DFT results

Na(100) deposited on MgO(100), coincidence cell 2 by r²SCAN+rVV10 -> shortest distance across 2.76 Å, interface dipole 0.757 eV
NiAl(110) deposited on CaPtO3(010) by r²SCAN+rVV10 -> shortest distance across 1.74 Å, interface dipole -1.69 eV
Ti2C(100) deposited on cubic GeTe(100) by r²SCAN+rVV10 -> shortest distance across 2.06 Å, interface dipole -0.31 eV
NbRh3(100) deposited on MgIn2S4(100) by r²SCAN+rVV10 -> shortest distance across 2.31 Å, interface dipole -0.87 eV
CuAl2(110) deposited on Li2O(111) by r²SCAN+rVV10 -> shortest distance across 1.81 Å, interface dipole 2.20 eV
P63/mmc V2AlC(0001) on Pm-3m Rb3AuO(110) by r²SCAN+rVV10 -> shortest distance across 3.30 Å, interface dipole 3.22 eV
YP(100) deposited on OsAs2(101) by r²SCAN+rVV10 -> shortest distance across 2.39 Å, interface dipole -0.82 eV
R-3m PtCoO2(0001) on Pm-3m BaZrO3(110), fit 2 by r²SCAN+rVV10 -> shortest distance across 1.97 Å, interface dipole 1.24 eV
P21/c NdSe2(100) on Fd-3m Ge(100) by r²SCAN+rVV10 -> shortest distance across 2.67 Å, interface dipole 0.00870 eV
MoGe2(001) deposited on HgCdTe2(100) [zincblende (110)] by r²SCAN+rVV10 -> shortest distance across 2.68 Å, interface dipole -0.14 eV
Ca(111) deposited on Bi2Te3(0001) by r²SCAN+rVV10 -> shortest distance across 3.03 Å, interface dipole -0.873 eV
PdCoO2(01-12) deposited on InGaAs2(100) [zincblende (110)] by r²SCAN+rVV10 -> shortest distance across 2.42 Å, interface dipole 0.49 eV
Ti2GaC(0001) deposited on NdScO3(100) by r²SCAN+rVV10 -> shortest distance across 1.95 Å, interface dipole 2.56 eV
Fm-3m Pd(100) on Fd-3m ZnAl2O4(110) by r²SCAN+rVV10 -> shortest distance across 2.07 Å, interface dipole -0.14 eV
SiO2(101) [I-42d] deposited on Si(111) by r²SCAN+rVV10 -> shortest distance across 1.64 Å
TmMg(100) deposited on Nd2O2Te(102) by r²SCAN+rVV10 -> shortest distance across 2.12 Å, interface dipole 1.30 eV